| Formula | Symmetry | Case | measured | Theory | Result |
|---|---|---|---|---|---|
| thortveitite-type scandium pyrogermanate (110) surface | - | 10.3 Å slab | - | rigid-ion Morse (force field) | γ_surf 1.06 J m-2 |
| Ca2Pt2Sb | C2/c | - | - | r2SCAN meta-GGA | CIELAB lightness L* 73; CIELAB a* (+ red, − green) -1; CIELAB b* (+ yellow, − blue) 1; CIELAB chroma 1 |
| TiO(SO4) | C2/c | - | TiO(SO4) (phase not stated): formation enthalpy = -1637 kJ/mol (298 K) | r2SCAN meta-GGA | ΔH_f -2.22 eV per atom |
| CuRhGeS4 | Imma | - | - | r2SCAN meta-GGA | phonon free energy F_ph(50 K) 45 meV per atom; phonon free energy F_ph(100 K) 43 meV per atom; phonon free energy F_ph(200 K) 31 meV per atom; phonon free energy F_ph(298 K) 10 meV per atom; phonon free energy F_ph(600 K) -96 meV per atom; phonon free energy F_ph(1000 K) -295 meV per atom |